Computed values

1. amorphous Si3N4, point defect Si_N: hybrid DFT (HSE06) (remark: this method failed its lab check in oxides; a learned potential made the glass) standard deviation over sites of the +2/+1 transition level above the valence band edge 0.65 eV, standard deviation over sites of the +1/0 transition level above the valence band edge 0.63 eV, standard deviation over sites of the 0/-1 transition level above the valence band edge 0.61 eV, standard deviation over sites of the +1/-1 transition level above the valence band edge 0.55 eV